DFT results

InSb3Te6 in R3m by vdW-DF-C09 -> cell volume V (hexagonal axes) 959.3 Å³, number of atoms in the cell 30
Sr3Fe2O5 in Immm by r2SCAN+U -> cell volume V (Z = 2) 291.2 Å³, volume per atom 14.56 Å³
Sn2BiSbS5 in R3m, No. 160 by rVV10 -> cell volume V (hexagonal axes) 718.5 Å³, number of atoms in the cell 27
3R-MoSe2 in R3m by MACE-MPA-0+D3(BJ) (machine-learned potential) -> cell volume V (hexagonal axes, Z = 3) 181.7 Å³, volume per atom 20.19 Å³
IrPtO4 in P-42_1m, No. 113 by MACE-MPA-0 (machine-learned potential) -> cell volume V (12 atoms) 134.2 Å³, volume per atom 11.18 Å³
YCoNi4 in Cmmm by DFT (PBE) -> cell volume V (12 atoms) 164.2 Å³
hcp Ru in P63/mmc by DFT (PBEsol) -> cell volume V 26.64 Å³, number of atoms in the cell 2
InBiTe in Pnma, No. 62 by DFT (PBEsol) -> cell volume V 398.6 Å³, number of formula units Z 4
Na4BaS2I2 in P4/mmm, No. 123 by DFT (PBE) -> cell volume V 316.4 Å³, number of formula units Z 1
LiIn2AsS2 in I-4m2, No. 119 by GAM -> cell volume V 312.2 Å³, number of atoms in the cell 12
HfSn5C6 in P31m, No. 157 by DFT (PBE) -> cell volume V 197.2 Å³, number of atoms in the cell 12
PtAg3 in Pm-3m, No. 221 by EAM (force field) -> cell volume V 63.72 Å³, number of formula units Z 1, volume per atom 15.93 Å³